According to BEEF-vdW, MgSc₃O (#65) has a unit cell volume (Z = 4) of 369.8 Å³. At the PET-OMat-S (machine-learned potential) level, InGa₂P₂As (#156) shows a cell volume V of 142.0 Å³ and a number of formula units Z of 1. According to PET-OMAD-S (machine-learned potential), Hg₈S₇Se (#156) has a cell volume V of 411.8 Å³ and a number of formula units Z of 1. At the DFT (r2SCAN) level, ordered Sr₂Sn₀.₅Ge₀.₅O₄ (#65) shows a volume of the unit cell of 389.6 Å³, a number of atoms in the cell of 28 and a volume per atom of 13.91 Å³. At the DFT (r2SCAN) level, LaNi₄Al (#65) shows a unit cell volume (12 atoms) of 175.7 Å³. At the DFT (r2SCAN) level, NbTc2Ga (Fm-3m) shows a volume of the conventional unit cell of 241.0 Å³, a number of atoms in the cell of 16 and a volume per atom of 15.06 Å³. At the SevenNet-l3i5 (machine-learned potential) level, Ir₆PbGe (#187) shows a volume of the unit cell (8 atoms) of 125.1 Å³. According to hybrid DFT (HSE06), ThSi2-type BaGe₂ has a volume of the unit cell of 338.9 Å³ and a number of formula units Z of 4. According to PET-MAD-S 1.6 (machine-learned potential), ordered Mg₀.₅Zn₀.₅SiN₂ (#7) has a unit cell volume of 167.2 Å³ and a number of atoms in the cell of 16. According to DFT (PBEsol), Mg₂Ge₂AsP₃ (#5) has a unit-cell volume of 360.9 Å³, a number of formula units Z of 2 and a volume per atom of 22.55 Å³. At the MACE-MPA-0 (machine-learned potential) level, BaSrZrSnO₆ (#47) shows a unit cell volume (Z = 1) of 146.7 Å³. According to DFT (PBEsol), BiTiO₃ (#160) has a conventional cell volume (hexagonal axes) of 185.1 Å³, a number of formula units Z of 3 and a volume per atom of 12.34 Å³. At the PET-OMat-S (machine-learned potential) level, Rh₂CuAl₃ (#123) shows a unit cell volume (6 atoms) of 80.81 Å³. According to DFT (r2SCAN), ordered Hf₀.₈₇₅Ti₀.₁₂₅O₂ (#2) has a unit cell volume of 543.8 Å³ and a number of atoms in the cell of 48. At the DFT (r2SCAN) level, NbMo (Pm-3m) shows a conventional cell volume of 33.37 Å³ and a number of formula units Z of 1. According to PET-OMAD-S (machine-learned potential), LiMg₇ (#187) has a cell volume V (Z = 1) of 175.5 Å³ and a volume per atom of 21.94 Å³. According to DFT (PBEsol), MgHfO₃ (#161) has a unit cell volume (hexagonal axes) of 337.4 Å³, a number of formula units Z of 6 and a volume per atom of 11.25 Å³. According to DFT (r2SCAN), YFeCo₃B (#191) has a conventional cell volume of 150.6 Å³ and a number of formula units Z of 2. At the DFT (r2SCAN) level, Sc4Ge3 (I-43d) shows a cell volume of 562.8 Å³ and a number of atoms in the cell of 28. According to r2SCAN+D4, Cu₄SBr₂ (#4) has a volume of the conventional unit cell (14 atoms) of 265.9 Å³. According to DFT (PBEsol), TiMoFe (#74) has a conventional cell volume of 169.4 Å³ and a number of formula units Z of 4. According to DFT-LDA, Sn₅MgS₆ (#99) has a unit cell volume of 280.5 Å³ and a number of atoms in the cell of 12. At the DFT (PBE) level, SrBa2F6 (P-3m1) shows a unit-cell volume (9 atoms) of 176.9 Å³. According to r2SCAN+D4, UB4 (P4/mbm) has a conventional cell volume (20 atoms) of 199.8 Å³ and a volume per atom of 9.990 Å³.